Simulation summary

Cl₃FSn₂ (C2/m) / HSE06 / calculated monolayer band gap 3.55 eV
CaCl₂O₄ (Ccce) / HSE06 / calculated monolayer band gap 4.78 eV
Br₄PuSc (P1̄) / HSE06 / calculated monolayer band gap 0.82 eV
Ge2O3 (R-3) / HSE06 / calculated monolayer band gap 5.03 eV
GePtSe₄ (C2/m) / HSE06 / calculated monolayer band gap 1.40 eV
Br₆Cl₂Fe₂Hg (P3̄) / HSE06 / calculated monolayer band gap 2.59 eV
PSYZn (R3̄m) / HSE06 / calculated monolayer band gap 1.88 eV
Sm(NH₂SO₃)₃·H₂O (P1̄) / r2SCAN+rVV10 (remark: 4f levels left out) / calculated monolayer band gap 5.77 eV